Simulation summary

Within TM, intermetallic NiCo2Pd [P3m1, No. 156] (remark: another spin order may be lower) is found to have a net magnetic moment of 4.46 μB per formula unit.